GAM run on LaIn2 (Cmmm) (remark: doubtful: it relaxed to a cell whose proportions differ from the given one's by over 8%) finished: unit cell volume (6 atoms) = 174.7 Å³
DFT (LDA) run on Ca2AuO2I (R-3m) finished: cell volume V (hexagonal axes, 18 atoms) = 360.1 Å³
r2SCAN+rVV10 run on Zn2Sn2SbP3 (C2) finished: unit cell volume = 388.8 Å³, number of formula units Z = 2
DFT-HSE06 run on MgSc2Pd3 (P4/mmm) finished: unit cell volume (Z = 1) = 104.0 Å³
DFT-r2SCAN run on CuPt3(SO4)4 (P-1) finished: conventional cell volume (24 atoms) = 342.7 Å³
r2SCAN+rVV10 run on Mn4Fe3Sb3 (P-3m1) finished: unit cell volume (20 atoms) = 338.0 Å³, volume per atom = 16.90 Å³
PET-MAD-S 1.6 (machine-learned potential) run on W4Ru5Ag (C2/m) finished: unit cell volume = 294.2 Å³, number of atoms in the cell = 20, volume per atom = 14.71 Å³
DFT-r2SCAN run on PdAl4F15 (C2/c) finished: unit-cell volume = 882.4 Å³, number of atoms in the cell = 80
DFT-r2SCAN run on Cu12Al3Si4 (I-43d) finished: unit-cell volume = 931.8 Å³, number of atoms in the cell = 76, volume per atom = 12.26 Å³
DFT-r2SCAN run on B2NP (P-3m1) finished: unit cell volume (Z = 1) = 30.99 Å³
AM05 run on RbMgBiBr6 (P312) (remark: doubtful: it relaxed to a cell whose proportions differ from the given one's by over 8%) finished: conventional cell volume = 325.6 Å³, number of atoms in the cell = 9
DFT-r2SCAN run on Sr3Au2Zn9 (Immm) finished: unit cell volume = 560.3 Å³, number of atoms in the cell = 28, volume per atom = 20.01 Å³
DFT-HSE06 run on K2BaIrO4 (I-4m2) finished: conventional cell volume = 284.4 Å³, number of formula units Z = 2
DFT-r2SCAN run on WO3 (P21/c) finished: unit cell volume = 212.5 Å³, number of atoms in the cell = 16
DFT-r2SCAN run on TiSiGe (P2/c) finished: unit-cell volume (Z = 4) = 178.8 Å³, volume per atom = 14.90 Å³
PET-MAD-S 1.6 (machine-learned potential) run on Pd5Cu3 (I4mm) finished: conventional cell volume (Z = 2) = 219.3 Å³
DFT-r2SCAN run on CsRuIrAs2 (I-4m2) finished: unit cell volume (10 atoms) = 243.5 Å³, volume per atom = 24.35 Å³
DFT-PBE run on Ti6GaAl (P-6m2) finished: conventional cell volume = 132.2 Å³, number of formula units Z = 1
PET-OMat-S (machine-learned potential) run on CuGe (P213) finished: unit cell volume = 121.8 Å³, number of atoms in the cell = 8, volume per atom = 15.23 Å³
DFT-r2SCAN run on Li4Fe6O11 (P21) finished: conventional cell volume = 492.2 Å³, number of formula units Z = 2
r2SCAN0 run on C15 ZrFe2 (Fd-3m) finished: conventional cell volume (Z = 8) = 382.3 Å³
r2SCAN+rVV10 run on Cs2GeS3 (C2/m) finished: conventional cell volume = 800.6 Å³, number of formula units Z = 4, volume per atom = 33.36 Å³
MACE-MPA-0 (machine-learned potential) run on NaTaO3 (R-3) finished: volume of the conventional unit cell (hexagonal axes, Z = 6) = 402.2 Å³
MS2 run on CaCN2 (calcium cyanamide) (R-3m) finished: conventional cell volume (hexagonal axes) = 174.1 Å³, number of formula units Z = 3